Simulation summary

* Y2Ni9Ga in Cmmm: r²SCAN magnon bandwidth 248 meV